DFT results

Task: estimate the HSE06 hybrid DFT result for Cr_i in cubic zinc telluride (remark: further charges may be stable).
Answer: FWHM at room temperature of the luminescence from electron capture by a centre of charge +2 0.28 eV

Q: What does r²SCAN with HSE06 band edges give for O on N's site in Si2ON2 (space group Cmc21) (remark: further charges may be stable)?
A: The FWHM at room temperature of the luminescence from hole capture by a centre of charge -1 is 0.78 eV.